First-principles data

1. orthorhombic MgZnS₂ (No. 33), temperature: 300: r2SCAN+rVV10 c-axis lattice thermal conductivity at 300 K from the Boltzmann transport equation with r2SCAN 13.21 W/(m K)
2. InGaS2 (R3m), temperature: 300: r2SCAN+rVV10 c-axis lattice thermal conductivity at 300 K from the Boltzmann transport equation with r2SCAN 1.80 W/(m K)
3. cubic GaAl₃Sb₄ (No. 215), temperature: 300: r2SCAN+rVV10 c-axis lattice thermal conductivity at 300 K from the Boltzmann transport equation with r2SCAN 41.29 W/(m K)
4. monoclinic IrPtP₃S (No. 4), temperature: 300: r2SCAN meta-GGA c-axis lattice thermal conductivity at 300 K from the Boltzmann transport equation with r2SCAN 47.10 W/(m K)
5. triclinic ScGeTe₄ (No. 2), temperature: 300: r2SCAN+D4 c-axis lattice thermal conductivity at 300 K from the Boltzmann transport equation with r2SCAN 0.65 W/(m K)
6. β-trisilicon tetranitride, temperature: 300, grain: 20: r2SCAN meta-GGA c-axis lattice thermal conductivity at 300 K from the Boltzmann transport equation with r2SCAN 318.11 W/(m K); vs experimental value: thermal conductivity = 180 W/(m K) (β, along c, from thermal diffusivity)
7. phenacite (beryllium orthosilicate), temperature: 300, grain: 1000: r2SCAN meta-GGA c-axis lattice thermal conductivity at 300 K from the Boltzmann transport equation with r2SCAN 80.73 W/(m K)
8. Ag2MgGeTe4 (I-4), temperature: 300: r2SCAN meta-GGA c-axis lattice thermal conductivity at 300 K from the Boltzmann transport equation with r2SCAN 1.11 W/(m K)